- NaLi<sub>2</sub>Y<sub>2</sub>Zr<sub>4</sub>N<sub>8</sub> [P3m1, No. 156]: PBEsol shear modulus 96 GPa, Young's modulus 236 GPa
- Zr<sub>3</sub>TaC<sub>2</sub>N<sub>2</sub> [R-3m, No. 166]: r²SCAN wavenumber of the lowest-lying optical phonon at the Brillouin zone centre (negative if imaginary) 111.8 cm^-1
- Sc<sub>4</sub>Ni<sub>2</sub>PdAg [R-3m, No. 166]: r²SCAN Sc 3d PDOS per atom integrated over occupied states 1.9, scandium 3d band centre (filled states only, Fermi level at zero) -2.10 eV, Ni 3d PDOS per atom integrated over occupied states 8.9, nickel 3d band centre (filled states only, Fermi level at zero) -1.91 eV, Pd 4d PDOS per atom integrated over occupied states 9.3, palladium 4d band centre (filled states only, Fermi level at zero) -3.97 eV
- Ni<sub>7</sub>AlSb<sub>2</sub>P<sub>2</sub> [I4/mmm, No. 139]: r²SCAN bare intraband plasma frequency ħω_p 4.39 eV, minimum unscreened plasma energy over polarizations 2.25 eV, lowest-energy plasmon 18.56 eV, Q<sub>LSP</sub> (−ε′/ε″) at 633 nm 0.56, solar absorptance at zero transmittance 34 %, daylight transmission at 10 nm thickness 23 %
- La<sub>3</sub>ONS<sub>2</sub> [C2/m, No. 12], La-site Mg, site 4i at 0.2 0 0.67: r2SCAN with HSE06 band edges ZPL (e⁻ capture at q = 0) 2.12 eV, Franck–Condon shift for electron capture at charge 0 0.67 eV, avg. phonon energy (e⁻ capture at q = 0) 36 meV, S (Huang–Rhys, lower bound) for e⁻ capture at q = 0 18.6, classical electron capture barrier ΔE<sub>b</sub> (initial charge 0) 0.78 eV, PL band maximum ħω_max for radiative capture of a CBM electron in charge state 0 1.44 eV
- Ta<sub>3</sub>MnGa<sub>2</sub>C<sub>2</sub> [P3m1, No. 156]: r2SCAN + spin-orbit coupling m<sub>orb</sub>(Mn) for M ∥ a 0.050 μB
- AgInSeS [Cc, No. 9], at 300 K: r2SCAN+rVV10 median free path of the heat carriers 3.0 nm, median group velocity of heat-carrying phonons 1.2 km s⁻¹, median τ<sub>ph</sub> (heat carriers) 3.0 ps
- Y<sub>2</sub>Ru<sub>4</sub>IrB<sub>4</sub> [Fmmm, No. 69], 99Ru nuclear gamma resonance (NGR) spectrum: r²SCAN site-averaged isomer shift δ<sub>IS</sub> (rel. to Ru metal) -0.13 mm/s
- LiCrGe<sub>2</sub>O<sub>6</sub> [C2/c, No. 15]: r2SCAN+U magnetic moment 0.30 Bohr magnetons per atom
- Rb<sub>3</sub>KNa<sub>2</sub>Bi<sub>2</sub> [P3m1, No. 156]: r2SCAN+rVV10 highest lattice vibrational frequency 151 cm^-1, frequency of the highest longitudinal optical (LO) mode at the Γ point 151 cm^-1, average phonon frequency 80 cm^-1, Debye characteristic temperature from the first moment of the phonon spectrum 153 K, width of the widest forbidden frequency range between phonon bands 18 cm^-1, energy of zero-point lattice vibrations 14.8 meV atom⁻¹
- Mg2RuSi [P63/mmc]: r²SCAN CIELAB lightness 75, a* value 3, b* 3, C* (CIELAB color) 4
- Li<sub>4</sub>MnFe<sub>3</sub>(BO<sub>3</sub>)<sub>4</sub> [P1, No. 1]: r2SCAN+U cell volume per atom 9.8 Å³ per atom
- C<sub>10</sub>H<sub>9</sub>ClN<sub>4</sub>S [P-1, No. 2]: r2SCAN+rVV10 formation energy from the elements 0.03 eV/atom
- PbHf0.25Ti0.75O3/PbZr0.25Ti0.75O3 on PrScO3(001): a dielectric-dependent hybrid + spin-orbit coupling valence band offset ΔE<sub>v</sub> (positive if lower in PbZr<sub>0.25</sub>Ti<sub>0.75</sub>O<sub>3</sub>) 0.008 eV, computed band gap E<sub>g</sub> of PbHf<sub>0.25</sub>Ti<sub>0.75</sub>O<sub>3</sub> 2.483 eV, computed band gap E<sub>g</sub> of PbZr<sub>0.25</sub>Ti<sub>0.75</sub>O<sub>3</sub> 2.485 eV
- Ba<sub>4</sub>N<sub>2</sub>IBr [R-3m, No. 166]: r2SCAN+rVV10 formation energy from the elements -1.40 eV/atom
- indium(III) phosphide, In-site Co: r2SCAN+rVV10, against HSE06's band edges donor level below the CBM 1.38 eV, acceptor transition level relative to the valence band maximum 0.19 eV, deepest defect energy level (above the VBM or below the CBM, whichever is closer) 0.19 eV
- SnPAsO<sub>6</sub> [P312, No. 149]: HSE06 (remark: without LO-TO splitting) highest-frequency Γ mode without LO–TO splitting 815 cm^-1
- fluorite-type strontium dichloride [Fm-3m, No. 225]: r²SCAN lattice constant a 6.998 Å, mass density 3.073 g/cm^3, avg. NN distance r<sub>NN</sub> 3.030 Å, average bond length from Sr to its 8 closest atoms 3.030 Å [experimental value: a = 6.99 Å (CaF2 type), density = 3.05 g/cm³ (288 to 298 K)]
- Bi<sub>2</sub>InSe<sub>4</sub> [R-3m, No. 166]: r2SCAN+rVV10 CIELAB lightness 71, a* value 3, b* -7, C* (CIELAB color) 8
- Tb<sub>3</sub>FeGaS<sub>7</sub> [P6<sub>3</sub>, No. 173]: r2SCAN shifted to the HSE06 gap ordinary index n<sub>o</sub> at 589 nm (E ⊥ c) 2.51, c-axis refractive index at 589 nm 2.57
- AgZrPd<sub>2</sub> [P4/mmm, No. 123], on the lattice of MgZrPd2: LDA+SOC computed E<sub>g</sub> 0.00 eV
- Sc4AsSe4 [I4/m]: r²SCAN Sc 3d PDOS per atom integrated over occupied states 1.8, As 4s PDOS per atom integrated over occupied states 1.6, arsenic 4s band centre (filled states only, Fermi level at zero) -10.76 eV, As 4p PDOS per atom integrated over occupied states 4.0, arsenic 4p band centre (filled states only, Fermi level at zero) -2.43 eV, Se 4p PDOS per atom integrated over occupied states 4.8
- Ti<sub>3</sub>WN<sub>6</sub> [R-3m, No. 166]: r²SCAN mass density 5.40 g/cm^3, E<sub>coh</sub> per atom 6.08 eV/atom, total DOS at the Fermi energy 0.02 per eV per atom
- Cu4Si [I4/m]: PET-OMat-S (machine-learned potential) wavenumber of the lowest-lying optical phonon at the Brillouin zone centre (negative if imaginary) 116.0 cm^-1